Simulation summary

compound & symmetry & method & result \\
\hline
PdCuGa4 & P4/mmm & DFT (PBEsol) & unit cell volume (Z = 1) 98.57 Å³ \\
KNaCdTe2 & I-4m2 & DFT (PBEsol) & conventional cell volume (10 atoms) 326.1 Å³ \\
Cs3 F9 Na2 V1 & C2/m & r2SCAN+U & volume of the unit cell 529.5 Å³; number of atoms in the cell 30; volume per atom 17.65 Å³ \\
rocksalt InAs & - & r2SCAN meta-GGA & volume of the unit cell (Z = 4) 183.9 Å³ \\